Computed values

- Y5Sc (P-62m, hexagonal): r²SCAN resistivity times mean free path along worst axis 41.0 ×10⁻¹⁶ Ω m², spin polarisation of current -13 %
- NaRh6Si4 (P-6m2, hexagonal): r²SCAN resistivity times mean free path along worst axis 31.6 ×10⁻¹⁶ Ω m²
- Ba2CoNi4Ge4 (C2/m, monoclinic): r²SCAN resistivity times mean free path along worst axis 47.5 ×10⁻¹⁶ Ω m²
- Y3Mg2Ni2 (Cmmm, orthorhombic): r²SCAN resistivity times mean free path along worst axis 35.6 ×10⁻¹⁶ Ω m²
- Mg4Ni2Sn5 (P2/m, monoclinic): r²SCAN resistivity times mean free path along worst axis 21.6 ×10⁻¹⁶ Ω m²
- Y8PtP3Se4 (R-3m, rhombohedral): r²SCAN resistivity times mean free path along worst axis 36.1 ×10⁻¹⁶ Ω m²
- W3CrB3 (Cmcm, orthorhombic): r²SCAN resistivity times mean free path along worst axis 12.8 ×10⁻¹⁶ Ω m²
- FePd5Se (P4/mmm): r²SCAN resistivity times mean free path along worst axis 32.4 ×10⁻¹⁶ Ω m²
- UFe8Al4 (I4/mmm): r²SCAN resistivity times mean free path along worst axis 19.4 ×10⁻¹⁶ Ω m², spin polarisation of current 52 %
- CaZnAl (Pnma, orthorhombic): r²SCAN resistivity times mean free path along worst axis 25.6 ×10⁻¹⁶ Ω m²
- ZrRhP (Pnma, orthorhombic): r²SCAN resistivity times mean free path along worst axis 182 ×10⁻¹⁶ Ω m²
- Y3Ir7Zn2 (R-3m): r²SCAN resistivity times mean free path along worst axis 38.7 ×10⁻¹⁶ Ω m²